First-principles data

r²SCAN+DMFT at 600 K with a fixed double counting run on LiMn₂Ga [Fm-3m, cubic], double counting: fixed, bands: r2scan, kelvin: 600 finished: magnetic-ion contribution to the states at the poorer edge of the DMFT gap (0 if there is no gap or a wide band sets it) = 0.00 %, average long-lived magnetic moment of the Mn atoms from DMFT = 3.42 Bohr magnetons
r²SCAN+DMFT at 600 K with a fixed double counting run on L10 FePd finished: magnetic-ion contribution to the states at the poorer edge of the DMFT gap (0 if there is no gap or a wide band sets it) = 0.00 %, average long-lived magnetic moment of the Fe atoms from DMFT = 2.71 Bohr magnetons
PBEsol+DMFT at 600 K with a fixed double counting run on Ti₃Cr₃GeSiSb [P-6, hexagonal], double counting: fixed, bands: pbesol, kelvin: 600 finished: magnetic-ion contribution to the states at the poorer edge of the DMFT gap (0 if there is no gap or a wide band sets it) = 0.00 %
r²SCAN+DMFT at 600 K with a fixed double counting run on Nb₅Al₂C₃ [R-3m, rhombohedral] finished: magnetic-ion contribution to the states at the poorer edge of the DMFT gap (0 if there is no gap or a wide band sets it) = 0.00 %
PBEsol+DMFT at 600 K with a fixed double counting run on Ti₂VFe₃Ge₃ [Pnma, orthorhombic], double counting: fixed, bands: pbesol, kelvin: 600 finished: magnetic-ion contribution to the states at the poorer edge of the DMFT gap (0 if there is no gap or a wide band sets it) = 0.00 %
PBEsol+DMFT at 600 K with U = 3.3 eV run on cubic SrTcO₃, u: 3.3, double counting: following, bands: pbesol, kelvin: 600 finished: magnetic-ion contribution to the states at the poorer edge of the DMFT gap (0 if there is no gap or a wide band sets it) = 70 %
r²SCAN+DMFT at 600 K with a fixed double counting run on Li₂NiPt₆Ga₃ [I4/mmm, tetragonal], double counting: fixed, bands: r2scan, kelvin: 600 finished: magnetic-ion contribution to the states at the poorer edge of the DMFT gap (0 if there is no gap or a wide band sets it) = 0.00 %
PBEsol+DMFT at 600 K with a fixed double counting run on Ta8Fe16Zn3Ge5 [P4/mmm], double counting: fixed, bands: pbesol, kelvin: 600 finished: magnetic-ion contribution to the states at the poorer edge of the DMFT gap (0 if there is no gap or a wide band sets it) = 0.00 %
PBEsol+DMFT at 600 K run on Li₅Fe₂AlO₈ [C2, monoclinic], double counting: following, bands: pbesol, kelvin: 600 finished: magnetic-ion contribution to the states at the poorer edge of the DMFT gap (0 if there is no gap or a wide band sets it) = 46 %
PBEsol+DMFT at 600 K with a fixed double counting run on Fe₃Pt₂ [I4/mmm, tetragonal] finished: magnetic-ion contribution to the states at the poorer edge of the DMFT gap (0 if there is no gap or a wide band sets it) = 0.00 %
r²SCAN+DMFT at 600 K with a fixed double counting run on Hf2FeAl3 [Pmna], double counting: fixed, kelvin: 600 finished: magnetic-ion contribution to the states at the poorer edge of the DMFT gap (0 if there is no gap or a wide band sets it) = 0.00 %
PBEsol+DMFT at 600 K run on LaNb₂O₆ [Pnma, orthorhombic], double counting: following, bands: pbesol, kelvin: 600 finished: magnetic-ion contribution to the states at the poorer edge of the DMFT gap (0 if there is no gap or a wide band sets it) = 0.00 %
r²SCAN+DMFT at 600 K with a fixed double counting run on Co₂PdPtGe₂ [Amm2, orthorhombic], double counting: fixed, bands: r2scan, kelvin: 600 finished: magnetic-ion contribution to the states at the poorer edge of the DMFT gap (0 if there is no gap or a wide band sets it) = 0.00 %
PBEsol+DMFT at 600 K with a fixed double counting run on ordered FePd₂Se₀.₅S₁.₅ [Cm, monoclinic], double counting: fixed, bands: pbesol, kelvin: 600 finished: magnetic-ion contribution to the states at the poorer edge of the DMFT gap (0 if there is no gap or a wide band sets it) = 0.00 %
r²SCAN+DMFT at 600 K with a fixed double counting run on GdHf₄Fe₅ [P4/mmm, tetragonal], double counting: fixed, bands: r2scan, kelvin: 600 finished: magnetic-ion contribution to the states at the poorer edge of the DMFT gap (0 if there is no gap or a wide band sets it) = 0.00 %
PBEsol+DMFT at 600 K with a fixed double counting run on TiAg4 [I4/m], double counting: fixed, bands: pbesol, kelvin: 600 finished: magnetic-ion contribution to the states at the poorer edge of the DMFT gap (0 if there is no gap or a wide band sets it) = 0.00 %
r²SCAN+DMFT at 600 K with a fixed double counting run on FeGe2 [I4/mcm], double counting: fixed, kelvin: 600 finished: magnetic-ion contribution to the states at the poorer edge of the DMFT gap (0 if there is no gap or a wide band sets it) = 0.00 %
r²SCAN+DMFT at 600 K with a fixed double counting run on Ti3MnN [Pm-3m], double counting: fixed, bands: r2scan, kelvin: 600 finished: magnetic-ion contribution to the states at the poorer edge of the DMFT gap (0 if there is no gap or a wide band sets it) = 0.00 %
r²SCAN+DMFT at 600 K with a fixed double counting run on AgCuO2 [C2/m], double counting: fixed, bands: r2scan, kelvin: 600 finished: magnetic-ion contribution to the states at the poorer edge of the DMFT gap (0 if there is no gap or a wide band sets it) = 0.00 %
r²SCAN+DMFT at 600 K with a fixed double counting run on Tb₆CrSbTe [P-6, hexagonal], double counting: fixed, bands: r2scan, kelvin: 600 (remark: 4f levels left out) finished: magnetic-ion contribution to the states at the poorer edge of the DMFT gap (0 if there is no gap or a wide band sets it) = 0.00 %
PBEsol+DMFT at 600 K with a fixed double counting run on beta-CoGa, double counting: fixed, bands: pbesol, kelvin: 600 finished: magnetic-ion contribution to the states at the poorer edge of the DMFT gap (0 if there is no gap or a wide band sets it) = 0.00 %
r²SCAN+DMFT at 600 K with a fixed double counting run on ZrNb₃Fe₆Ga₂ [P3m1, trigonal], double counting: fixed, bands: r2scan, kelvin: 600 finished: magnetic-ion contribution to the states at the poorer edge of the DMFT gap (0 if there is no gap or a wide band sets it) = 0.00 %
PBEsol+DMFT at 600 K with a fixed double counting run on Nb₅Fe₃ [Im-3m, cubic], double counting: fixed, bands: pbesol, kelvin: 600 finished: magnetic-ion contribution to the states at the poorer edge of the DMFT gap (0 if there is no gap or a wide band sets it) = 0.00 %
r²SCAN+DMFT at 600 K with U = 6.9 eV and a fixed double counting run on MnCoB₃ [Cmcm, orthorhombic], u: 6.9, double counting: fixed, bands: r2scan, kelvin: 600 finished: magnetic-ion contribution to the states at the poorer edge of the DMFT gap (0 if there is no gap or a wide band sets it) = 0.00 %
r²SCAN+DMFT at 600 K run on orthorhombic CrVO4 [Cmcm] finished: magnetic-ion contribution to the states at the poorer edge of the DMFT gap (0 if there is no gap or a wide band sets it) = 26 %
r²SCAN+DMFT at 600 K with a fixed double counting run on NbMoC [Fdd2, orthorhombic] finished: magnetic-ion contribution to the states at the poorer edge of the DMFT gap (0 if there is no gap or a wide band sets it) = 0.00 %
r²SCAN+DMFT at 600 K with a fixed double counting run on Ti4Ta7Mn [P4/mmm], double counting: fixed, bands: r2scan, kelvin: 600 finished: magnetic-ion contribution to the states at the poorer edge of the DMFT gap (0 if there is no gap or a wide band sets it) = 0.00 %
r²SCAN+DMFT at 300 K with a fixed double counting run on Th₂Mn₂Co₁₅ [R-3m, rhombohedral], double counting: fixed, bands: r2scan, kelvin: 300 finished: magnetic-ion contribution to the states at the poorer edge of the DMFT gap (0 if there is no gap or a wide band sets it) = 0.00 %
PBEsol+DMFT at 600 K with U = 10.5 eV run on SrNi₂O₄ [P2₁/m, monoclinic], u: 10.5, double counting: following, kelvin: 600 finished: magnetic-ion contribution to the states at the poorer edge of the DMFT gap (0 if there is no gap or a wide band sets it) = 0.00 %
PBEsol+DMFT at 600 K with a fixed double counting run on Mg8Co3Cu5Sb8 [R3m], double counting: fixed, bands: pbesol, kelvin: 600 finished: magnetic-ion contribution to the states at the poorer edge of the DMFT gap (0 if there is no gap or a wide band sets it) = 0.00 %
r²SCAN+DMFT at 600 K with U = 6.6 eV and a fixed double counting run on La₄Co₄Tl [Cmc2₁, orthorhombic], u: 6.6, double counting: fixed, bands: r2scan, kelvin: 600 finished: magnetic-ion contribution to the states at the poorer edge of the DMFT gap (0 if there is no gap or a wide band sets it) = 0.00 %
r²SCAN+DMFT at 600 K with a fixed double counting run on GdFe₅Al₄ [Pmmm, orthorhombic], double counting: fixed, bands: r2scan, kelvin: 600 finished: magnetic-ion contribution to the states at the poorer edge of the DMFT gap (0 if there is no gap or a wide band sets it) = 0.00 %